DFT results

PBEsol+DMFT at 600 K predicts that orthorhombic LuMnO3 has a share of the density of states projected onto magnetic ions at the poorer gap edge in dynamical mean-field theory (0 if there is no gap or a wide band sets it) of 66 % and an average long-lived magnetic moment of the Mn atoms from DMFT of 3.9 μ_B.
PBEsol+DMFT at 600 K gives CoKO2 (I-42d) (double counting: following, kelvin: 600) a share of the density of states projected onto magnetic ions at the poorer gap edge in dynamical mean-field theory (0 if there is no gap or a wide band sets it) of 84 %.
PBEsol+DMFT at 1200 K with a fixed double counting gives B2 CoFe (double counting: fixed, kelvin: 1200) a share of the density of states projected onto magnetic ions at the poorer gap edge in dynamical mean-field theory (0 if there is no gap or a wide band sets it) of 0.0 %.
PBEsol+DMFT at 600 K with J = 0.3 eV gives MnTcO3 (R3c) (j: 0.3, double counting: following, kelvin: 600) a share of the density of states projected onto magnetic ions at the poorer gap edge in dynamical mean-field theory (0 if there is no gap or a wide band sets it) of 60 %.
PBEsol+DMFT at 600 K with a fixed double counting gives Mn4Nb2Si5 (Ibam) (double counting: fixed, kelvin: 600) a share of the density of states projected onto magnetic ions at the poorer gap edge in dynamical mean-field theory (0 if there is no gap or a wide band sets it) of 0.0 %.
PBEsol+DMFT at 600 K with a fixed double counting predicts that B2CrV (Amm2) has a share of the density of states projected onto magnetic ions at the poorer gap edge in dynamical mean-field theory (0 if there is no gap or a wide band sets it) of 0.0 %.
PBEsol+DMFT at 600 K with a fixed double counting predicts that Co5Th (P6/mmm) (double counting: fixed, kelvin: 600) has a share of the density of states projected onto magnetic ions at the poorer gap edge in dynamical mean-field theory (0 if there is no gap or a wide band sets it) of 0.0 %.
PBEsol+DMFT at 600 K gives LiMn2SbO6 (R3) (double counting: following, kelvin: 600) a share of the density of states projected onto magnetic ions at the poorer gap edge in dynamical mean-field theory (0 if there is no gap or a wide band sets it) of 48 %.